Crystal, Space group, Functional, Remark, Result
ordered Hf0.5Zr0.5In0.5Al0.5, "P4mm, no. 99", GGA-PBEsol, -, unit cell volume 79.03 Å³; number of atoms in the cell 4
Pd3RhNi, Cm, r²SCAN, -, unit cell volume (Z = 2) 140.8 Å³; volume per atom 14.08 Å³
Cd7S4Te3, "R3m, no. 160", GGA-PBEsol, -, unit cell volume (hexagonal axes) 1197 Å³; number of atoms in the cell 42
BaCe2CoS5 (barium cerium cobalt sulfide), "I4/mcm, no. 140", r²SCAN, -, cell volume V 844.2 Å³; number of atoms in the cell 36; volume per atom 23.45 Å³
intermetallic Ti3Nb2Al2, "R-3m, no. 166", GAM, -, "volume of the conventional unit cell (hexagonal axes, Z = 3) 354.8 Å³"
Ni2Sc2O5 (nickel scandium oxide), "Cmcm, no. 63", r2SCAN+U, -, cell volume 369.0 Å³; number of formula units Z 4; volume per atom 10.25 Å³
TiCl4 (tetrachlorotitanium), "P21/c, no. 14", LDA, -, cell volume 517.2 Å³; number of atoms in the cell 20
1T-PtS2, P-3m1, rVV10, -, cell volume (Z = 1) 57.30 Å³
Sc3RuPt2, P4/mmm, vdW-DF2, -, unit cell volume 111.7 Å³; number of formula units Z 1
MgNi3S4, P-43m, GGA-PBEsol, -, volume of the unit cell (Z = 1) 131.1 Å³
SrMg5Se5S, "Cm, no. 8", r²SCAN, -, volume of the conventional unit cell (Z = 2) 519.2 Å³
CsRbHgF6 (cesium rubidium mercury fluoride), "P3m1, no. 156", r²SCAN, -, unit cell volume (9 atoms) 164.7 Å³
CdTe (cadmium(II) telluride), "Pnma, no. 62", HSE, -, volume of the unit cell (Z = 4) 291.2 Å³
Na3HfF8 (sodium hafnium fluoride), "Cmcm, no. 63", GGA-PBE, -, unit cell volume 771.0 Å³; number of formula units Z 4
In3GaS6, R3, MACE-MPA-0 (machine-learned potential), -, volume of the conventional unit cell (hexagonal axes) 649.4 Å³; number of atoms in the cell 30
3R-tungsten(IV) selenide, -, GFN1-xTB (tight binding), doubtful: it relaxed to a cell whose proportions differ from the given one's by over 8%, "volume of the unit cell (hexagonal axes, Z = 3) 168.7 Å³"
NaInSi2O6, C2/c, HSE, -, conventional cell volume 469.0 Å³; number of formula units Z 4
intermetallic TaBi2, "C2/m, no. 12", r²SCAN, -, conventional cell volume (12 atoms) 303.8 Å³
intermetallic Fe3Ni, "P63/mmc, no. 194", MEAM (force field), not the ground state, unit cell volume (8 atoms) 94.02 Å³
Mn6IrNiN2 (manganese iridium nickel nitride), "Fm-3m, no. 225", GGA-PBE, -, unit cell volume (Z = 4) 460.9 Å³; volume per atom 11.52 Å³
intermetallic SrCuGa, "P4/nmm, no. 129", r²SCAN, -, unit cell volume 140.8 Å³; number of formula units Z 2; volume per atom 23.47 Å³
A15 Nb3Sb, -, r²SCAN, -, volume of the unit cell 147.2 Å³; number of atoms in the cell 8
Ta2W3NbC6 (tantalum tungsten niobium carbide), "Cm, no. 8", r²SCAN, -, cell volume (Z = 2) 263.6 Å³
NbRu2RhAl2, P2/m, MACE-MPA-0 (machine-learned potential), -, unit cell volume (6 atoms) 87.14 Å³
CdRhF6 (cadmium rhodium fluoride), "R-3, no. 148", r²SCAN, -, unit cell volume (hexagonal axes) 328.5 Å³; number of atoms in the cell 24
ordered Hg0.25Mg0.75Se, "P-43m, no. 215", optB86b-vdW, -, unit cell volume 217.9 Å³; number of atoms in the cell 8
CaLa2Co2ThO8, "P4/mmm, no. 123", HSE, -, unit cell volume 193.2 Å³; number of formula units Z 1
In4Sb3I3, "P2/m, no. 10", WC, -, unit cell volume (Z = 1) 332.6 Å³
K4Ca4AsP3, Pmm2, GGA-PBEsol, -, volume of the conventional unit cell 371.6 Å³; number of formula units Z 1
CuTe2Br, "P21/c, no. 14", HSE06+D3, -, unit cell volume (Z = 4) 429.3 Å³
ordered Mn3Al0.5Ga0.5C, "Fm-3m, no. 225", GGA-PBE, -, volume of the unit cell (40 atoms) 443.0 Å³
Au2InBi, Pmmm, GGA-PBEsol, -, volume of the conventional unit cell 94.93 Å³; number of formula units Z 1; volume per atom 23.73 Å³